DFT results

compound, space group, system, functional, result
Na2AmIO6, R-3, -, HSE06, computed band-gap energy 2.7 eV
NbFe4Ru intermetallic, F-43m, "(110) surface, terminated by a half layer of Fe, with NbFe2Ru beneath", r²SCAN, mean tensile surface stress (τ11 + τ22)/2 2.5 N/m